## BaTiO₃ (barium metatitanate) (space group R-3)
r2SCAN+SOC results
unit cell volume (hexagonal axes, 30 atoms): 431.6 Å³

## NdPb₄Sb₄ (space group P-3m1)
r2SCAN+rVV10 results
unit cell volume: 295.7 Å³
number of formula units Z: 1
volume per atom: 32.86 Å³

## Pd4Cu (space group I4/mmm)
r²SCAN results
unit cell volume (Z = 2): 142.6 Å³
volume per atom: 14.26 Å³

## stannite Cu₂CdSiTe₄ (space group I-42m)
r²SCAN results
unit cell volume (Z = 2): 448.2 Å³

## Mg₄SeTe₃ (space group P3m1)
PET-MAD-S 1.6 (machine-learned potential) results
unit cell volume (8 atoms): 254.3 Å³
volume per atom: 31.79 Å³

## La7Pb3O2 (space group Cmmm)
r2SCAN+rVV10 results
unit cell volume: 645.8 Å³
number of atoms in the cell: 24
volume per atom: 26.91 Å³

## LiSr₂AgP₂ (space group P-6m2)
MACE-MPA-0 (machine-learned potential) results
unit cell volume (6 atoms): 138.3 Å³

## Ca₅Pt₂Sb (space group I4/mcm)
r²SCAN results
unit cell volume: 878.7 Å³
number of atoms in the cell: 32
volume per atom: 27.46 Å³

## MoW₂Se₉ (space group Cmmm)
GGA-PBE results
unit cell volume (24 atoms): 787.5 Å³

## 2H-gallium monophosphide
GGA-PBE results
unit cell volume (4 atoms): 83.44 Å³

## NbRh (space group P4/mmm)
GGA-PBEsol results
unit cell volume: 30.67 Å³
number of atoms in the cell: 2
volume per atom: 15.33 Å³

## InAl₃Sb₄ (space group P-43m)
HSEsol results
unit cell volume: 239.5 Å³
number of formula units Z: 1
volume per atom: 29.94 Å³

## Li₂BiSbS₄ (space group Pmma)
GGA-PBEsol results
unit cell volume (Z = 2): 332.1 Å³

## K₁₀Au₂AsP₃ (space group P3m1)
PET-OMAD-S (machine-learned potential) results
unit cell volume: 513.9 Å³
number of formula units Z: 1

## rock-salt lithium iodide
r²SCAN results
unit cell volume (Z = 4): 215.4 Å³

## Sr₂Rh₃PtAs₄ (space group P-4m2)
r²SCAN results
unit cell volume (Z = 1): 190.9 Å³

## Ti₂Nb₃ (space group R-3m)
SevenNet-0 (machine-learned potential) results
unit cell volume (hexagonal axes, Z = 3): 267.3 Å³

## Ti₄NbGa₃ (space group I4/mmm)
PET-OMAD-S (machine-learned potential) results
unit cell volume: 250.6 Å³
number of atoms in the cell: 16

## Al3P2As (space group Imm2)
GFN1-xTB (tight binding) results
unit cell volume (Z = 2): 257.1 Å³

## Hg5Se4Te (space group Imm2)
GGA-PBEsol results
unit cell volume (20 atoms): 601.1 Å³
volume per atom: 30.06 Å³

## Ti₂Hg₄O (space group P-3m1)
r²SCAN results
unit cell volume: 126.4 Å³
number of atoms in the cell: 7

## V₆Cr₂Ga (space group C2/m)
r²SCAN results
unit cell volume (18 atoms): 239.9 Å³

## TmMn₂B₂C (space group I4/mmm)
GGA-PBE results
unit cell volume (Z = 2): 139.1 Å³

## MgZrAuPd (space group F-43m)
r²SCAN results
unit cell volume: 288.3 Å³
number of formula units Z: 4
volume per atom: 18.02 Å³

## Pb₆Se₃S₂ (space group C2/m)
GGA-PBEsol results
unit cell volume: 622.3 Å³
number of formula units Z: 2

## Ba2SrInN (space group P4/mmm)
GGA-PBEsol results
unit cell volume (5 atoms): 157.4 Å³
volume per atom: 31.49 Å³

## NiMnFeF6 (space group P312)
r2SCAN+U results
unit cell volume: 106.2 Å³
number of formula units Z: 1

## NiPtSb₂ (space group P-3m1)
HISS results
unit cell volume: 73.59 Å³
number of formula units Z: 1
volume per atom: 18.40 Å³

## chalcopyrite AISe
GGA-PBE results
unit cell volume (16 atoms): 463.2 Å³

## SiGe (space group R-3m)
GGA-PBE results
unit cell volume (hexagonal axes): 265.2 Å³
number of formula units Z: 6

## KTlS₂ (space group I4/mcm)
optB88-vdW results
unit cell volume (Z = 4): 418.5 Å³

## BaCaPCl (space group R3m)
r2SCAN+rVV10 results
unit cell volume (hexagonal axes, Z = 3): 357.6 Å³